First-principles data

crystal & symmetry & theory & result & expt. \\
\hline
ilmenite IrMnO$_3$ & - & r2SCAN+U & density 8.86 g/cm³; states at Fermi level 0.443 per eV per atom & - \\
WO$_2$ & Pbcn & r²SCAN & density 10.97 g/cm³; cohesive energy 6.60 eV/atom; states at Fermi level 0.169 per eV per atom & WO2 (MoO2 type, monoclinic, P21/c): density 10.82 g/cm³ (X-ray); WO2 (P21/c): cohesive energy 6.71 eV per atom (heats of formation) \\